r2SCAN gives Ba3PuTi2O9 (No. 164) an electron effective mass mn* (density of states) of 8.2 m_e, a 300 K effective density of conduction-band states NC of 5.9e+20 cm^-3, an energy of the next same-spin conduction band above the lowest conduction band of 0.24 eV, a hole effective mass of 17 m_e, a hole DOS effective mass of 8.3 m_e and an effective density of states for holes at T = 300 K of 6e+20 cm^-3.
r2SCAN predicts that Ce3N4 (R-3m) has an electron effective mass mn* (density of states) of 19 m_e, a 300 K effective density of conduction-band states NC of 2.1e+21 cm^-3, an energy separation between the two lowest conduction bands of 0.04 eV, a hole effective mass of 1.5 m_e, a hole DOS effective mass of 4.5 m_e and an effective density of states for holes at T = 300 K of 2.4e+20 cm^-3.
r2SCAN predicts that Y2VO4(AsO4) (No. 119) has an electron effective mass mn* (density of states) of 2.3 m_e, a 300 K effective density of conduction-band states NC of 8.8e+19 cm^-3, an energy separation between the two lowest conduction bands of 0.22 eV, a hole effective mass of 3.9 m_e, a hole DOS effective mass of 5.7 m_e and an effective density of states for holes at T = 300 K of 3.4e+20 cm^-3.
r2SCAN+rVV10 gives Tl2U2Se5 (No. 64) an electron effective mass mn* (density of states) of 7.5 m_e, a 300 K effective density of conduction-band states NC of 5.1e+20 cm^-3, an energy of the next same-spin conduction band above the lowest conduction band of 0.00 eV, an energy separation to the opposite-spin conduction band minimum of 0.77 eV, a hole effective mass of 3.6 m_e and a hole DOS effective mass of 2.0 m_e.
r2SCAN predicts that FrSc5S8 (C2/m) has an electron effective mass mn* (density of states) of 2.5 m_e, a 300 K effective density of conduction-band states NC of 9.8e+19 cm^-3, an energy separation between the two lowest conduction bands of 0.29 eV, a hole effective mass of 0.78 m_e, a hole DOS effective mass of 1.4 m_e and an effective density of states for holes at T = 300 K of 4e+19 cm^-3.
r2SCAN predicts that Rb2HfTeO6 (No. 225) has an electron effective mass mn* (density of states) of 0.90 m_e, a 300 K effective density of conduction-band states NC of 2.2e+19 cm^-3, an energy separation between the two lowest conduction bands of 2.58 eV, a hole effective mass of 2.1 m_e, a hole DOS effective mass of 7.8 m_e and an effective density of states for holes at T = 300 K of 5.5e+20 cm^-3.